DFT results

## γ-CuI (F-43m)
a model fitted to full electron-phonon transport (PBEsol, on bands fitted to HSE06's) results
optimized power factor S²σ for electron doping (directional mean, model calibrated on full matrix elements): 8.7 μW/(cm K²)